Simulation summary

Crystal, Space group, Theory, Remark, Result
ordered BaAg2Sn1.5Ge0.5, "P-4m2, tetragonal", DFT-r2SCAN, -, unit cell volume 260.8 Å³; number of atoms in the cell 10
WMoN2, P3m1, DFT-PBE, -, unit cell volume 47.33 Å³; number of formula units Z 1
SnSi3C2Ge2, "Fmm2, orthorhombic", MACE-MPA-0 (machine-learned potential), doubtful: it relaxed to a cell whose proportions differ from the given one's by over 8%, unit cell volume 532.8 Å³; number of formula units Z 4; volume per atom 16.65 Å³
TiYAl2O6, "P-3m1, trigonal", DFT-PBE, -, unit cell volume (10 atoms) 110.6 Å³
MoGa, "Cmcm, orthorhombic", DFT-r2SCAN, -, unit cell volume 120.4 Å³; number of atoms in the cell 8
ordered Ba0.5Sr0.5CdSi0.75Ge0.25, "I4mm, tetragonal", GAM, -, unit cell volume (24 atoms) 669.3 Å³
Na2Au3Ge, R-3m, DFT-r2SCAN, -, unit cell volume (hexagonal axes) 353.9 Å³; number of atoms in the cell 18; volume per atom 19.66 Å³
ordered MgSe0.5Te0.5, "P4/mmm, tetragonal", DFT-r2SCAN, -, unit cell volume (4 atoms) 93.84 Å³